According to r2SCAN, NiPt₄Si₃Y₂ (P4̄m2) has an imaginary part of the dielectric constant due to interband transitions at 3 eV of 9.3 and an imaginary part of the dielectric constant due to interband transitions at 5 eV of 8.6.

According to r2SCAN+U, Ni₃O₁₄P₄Pb (P2₁/c) has an avg. Bader charge (Pb) of 1.57 e, an avg. Bader charge (Ni) of 1.44 e, an avg. Bader charge (P) of 3.88 e and an avg. Bader charge (O) of -1.53 e.